Calculated properties

DFT (r2SCAN) predicts that trigonal dysprosium aluminum silicide DyAl2Si2 (P-3m1) has an occupation n_5d per Dy atom of 2.3, an occupied Dy 5d band center relative to the Fermi level of -3.11 eV, an occupation n_3p per Al atom of 1.9, an occupied Al 3p band center relative to the Fermi level of -5.08 eV, an occupation n_3p per Si atom of 3.2 and an occupied Si 3p band center relative to the Fermi level of -3.61 eV. r2SCAN+rVV10 predicts that triclinic C14H12N4O4 (P-1) has an occupation n_2p per N atom of 3.1 and an occupied N 2p band center relative to the valence band maximum of -5.10 eV. r2SCAN+rVV10 gives C15H13ClN4O4 (P-1) an occupation n_2p per N atom of 3.4, an occupied N 2p band center relative to the valence band maximum of -4.40 eV, an occupation n_3p per Cl atom of 1.4 and an occupied Cl 3p band center relative to the valence band maximum of -7.82 eV. r2SCAN+rVV10 predicts that AgBi2Se3Cl (P21/m) has an occupation n_4d per Ag atom of 9.9, an occupied Ag 4d band center relative to the valence band maximum of -3.49 eV, an occupation n_6s per Bi atom of 2.0, an occupied Bi 6s band center relative to the valence band maximum of -10.48 eV, an occupation n_6p per Bi atom of 2.3 and an occupation n_4p per Se atom of 4.6. DFT (r2SCAN) gives orthorhombic Sr-Ni-Cu-Sn compound Sr2NiCuSn4 (Amm2) an occupation n_3d per Ni atom of 9.0, an occupied Ni 3d band center relative to the Fermi level of -1.69 eV, an occupation n_3d per Cu atom of 9.8, an occupied Cu 3d band center relative to the Fermi level of -3.26 eV, an occupation n_5s per Sn atom of 1.5 and an occupied Sn 5s band center relative to the Fermi level of -7.43 eV. DFT (r2SCAN) predicts that orthorhombic Fe-Rh-Zn compound FeRh6Zn5 (Immm) has an occupation n_3d per Fe atom of 6.4, an occupied Fe 3d band center relative to the Fermi level of -3.78 eV, an occupation n_4d per Rh atom of 8.7, an occupied Rh 4d band center relative to the Fermi level of -2.15 eV, an occupation n_3d per Zn atom of 10 and an occupied Zn 3d band center relative to the Fermi level of -6.79 eV. DFT (r2SCAN) predicts that monoclinic gold indium antimonide Au4InSb (P2/c) has an occupation n_5s per Sb atom of 1.8, an occupied Sb 5s band center relative to the Fermi level of -9.39 eV, an occupation n_5p per Sb atom of 3.4 and an occupied Sb 5p band center relative to the Fermi level of -3.78 eV. r2SCAN+rVV10 predicts that tetragonal OsRb2Br5Cl (I4mm) has an occupation n_4p per Rb atom of 6.0, an occupied Rb 4p band center relative to the valence band maximum of -10.42 eV, an occupation n_5d per Os atom of 6.2, an occupied Os 5d band center relative to the valence band maximum of -3.42 eV, an occupation n_4p per Br atom of 5.4 and an occupied Br 4p band center relative to the valence band maximum of -2.80 eV. DFT (r2SCAN) gives Y8NiSe4S3 (R-3m) an occupation n_4d per Y atom of 2.1, an occupation n_3d per Ni atom of 8.8, an occupied Ni 3d band center relative to the Fermi level of -2.24 eV, an occupation n_4p per Se atom of 4.7, an occupied Se 4p band center relative to the Fermi level of -4.76 eV and an occupation n_3p per S atom of 4.7. DFT (r2SCAN) gives tetragonal lanthanum ruthenium germanide LaRu2Ge2 (I4/mmm) an occupation n_4s per Ge atom of 1.3, an occupied Ge 4s band center relative to the Fermi level of -9.14 eV, an occupation n_4p per Ge atom of 2.7 and an occupied Ge 4p band center relative to the Fermi level of -3.32 eV. DFT (r2SCAN) predicts that orthorhombic Na7H5O (Cmcm) has an occupation n_2p per O atom of 5.4, an occupied O 2p band center relative to the valence band maximum of -0.73 eV, an occupation n_1s per H atom of 1.6 and an occupied H 1s band center relative to the valence band maximum of -2.14 eV. DFT (r2SCAN) gives rhombohedral Mg-Ag compound Mg3Ag4 (R-3) an occupation n_4d per Ag atom of 9.9 and an occupied Ag 4d band center relative to the Fermi level of -5.25 eV. DFT (r2SCAN) predicts that TiRuRhSb (I-4m2) has an occupation n_5s per Sb atom of 1.4, an occupied Sb 5s band center relative to the Fermi level of -11.41 eV, an occupation n_5p per Sb atom of 3.4 and an occupied Sb 5p band center relative to the Fermi level of -5.24 eV. DFT (r2SCAN) gives orthorhombic Sc-Ir-Pd-Al compound Sc2IrPdAl4 (Amm2) an occupation n_3p per Al atom of 2.3 and an occupied Al 3p band center relative to the Fermi level of -3.13 eV. DFT (r2SCAN) gives tetragonal Ti-Ir-Cu compound Ti4Ir5Cu (P4/mmm) an occupation n_3d per Ti atom of 2.8, an occupied Ti 3d band center relative to the Fermi level of -3.33 eV, an occupation n_5d per Ir atom of 8.0, an occupied Ir 5d band center relative to the Fermi level of -3.76 eV, an occupation n_3d per Cu atom of 9.7 and an occupied Cu 3d band center relative to the Fermi level of -2.92 eV. DFT (r2SCAN) predicts that SrSi2O5 (Cmce) has an occupation n_3p per Si atom of 0.9, an occupied Si 3p band center relative to the valence band maximum of -5.43 eV, an occupation n_2p per O atom of 5.2 and an occupied O 2p band center relative to the valence band maximum of -3.27 eV.